compound, space group, system, experiment, method, computed Eg [eV]
Zr3CoIr2ZnAl2, Amm2, -, -, r2SCAN, 0.0
C18H4I4N4S4, "P-1, triclinic", at 2 GPa, -, r2SCAN+D3(BJ), 1.4
Cs2Mg2Po3, "C2/m, monoclinic", -, -, HSE06, 1.6
Cs2O8IBr, "I-4m2, tetragonal", +0.5% biaxial strain in the (001) plane, -, DD-RSH-CAM, 8.2
NiPd2Te2, "P6_3/mmc, hexagonal", -, -, r2SCAN+rVV10, 0.0
Cs2AgPbF6, "Fm-3m, cubic", -, -, HSE06, 0.0
A-type lutetium oxide, "P-3m1, trigonal", -, Lu2O3 (Ia-3): band gap 5.5 eV, HSE06, 5.6
CrTe5, P2/m, -, -, HSE06, 0.0